Computed values

r2SCAN meta-GGA gives a neutral sulfur-on-boron antisite defect (S_B) in B1 Cu1 S1 Se1 (space group I2₁2₁2₁, orthorhombic) (32 atoms per supercell) an average nearest-neighbor outward relaxation at the defect site of 0.298 angstrom and a maximum displacement of a host atom from its unrelaxed position of 0.634 angstrom.